monoclinic Y3Se4 (C2/m, No. 12); r2SCAN+rVV10; ρλ figure of merit along the worst transport axis 39.2 ×10⁻¹⁶ Ω m²
Mg4CuGa (I422), (110) surface, ending in 2 Mg over Mg; DFT-r2SCAN; electron work function 3.89 eV
tetragonal UPt2In (I4/mmm, No. 139), (001)-plane biaxial strain: +2%; MACE-MPA-0 (machine-learned potential); volume 20.4 Å3/atom
trigonal CsGd(SO4)2 (P-3, No. 147); DFT-r2SCAN; valence-band effective DOS at 300 K 2.4e+21 cm⁻³; separation of the two highest valence bands in the VBM spin channel 0.00 eV; depth of the opposite-spin valence-band top below the VBM 0.00 eV
rhombohedral WSTe (R3m, No. 160), (0001)-plane biaxial strain: -1%; r2SCAN+rVV10; volume 21.3 Å3/atom
tetragonal BaMnGa2Ge (P4/mmm, No. 123), (100)-plane biaxial strain: +1.2%; MACE-MPA-0 (machine-learned potential); lowest optical phonon frequency at Γ (imaginary shown as negative) 53.79 cm-1
fcc La, spin polarisation off; DFT-r2SCAN; D_calc 6.25 g cm⁻³; cohesive energy 3.92 eV/atom; DOS at the Fermi level 1.967 per eV per atom [lab value: La (P63/mmc): cohesive energy = 103 kcal/mol; La (β, Fm-3m): density = 6.17 g/cm³ (293 K)]
Sr4GaRuO8 (Cmmm), at 300 K; DFT-r2SCAN; κL 4.7 W m-1 K-1; phonon thermal conductivity of the isotopically pure crystal 4.7 W m-1 K-1; phonon thermal conductivity for a grain size of 100 nm 3.5 W m-1 K-1; lattice thermal diffusivity 1.9 mm²/s; isochoric heat capacity per unit volume 2.51 MJ/(m³ K); heat-capacity-weighted anharmonic linewidth (% of frequency) 2.7